When trigonal BrH2I3Pr2 (No. 156) is calculated with r²SCAN+rVV10 shifted to the HSE06 gap (remark: 4f levels left out), the direct optical absorption onset E_onset at 1 μm⁻¹ is 4.03 eV, the calculated energy difference ΔE (absorption onset minus band gap) is 0.19 eV, the direct optical absorption onset E_onset at 10 μm⁻¹ is 4.11 eV, the 589 nm absorption coefficient due to k-conserving transitions is 0.00 per μm and the limiting efficiency of a 0.5-micrometre-thick solar cell based on the direct absorption spectrum is 0.0 %.